DFT results

| crystal | space group | theory | remark | ΔE_hull [meV per atom] | theoretical density [g/cc] |
|---|---|---|---|---|---|
| Pr4O4(PO4)Cl | Pmn21 | r2SCAN meta-GGA | 4f levels left out | 2 | 5.58 |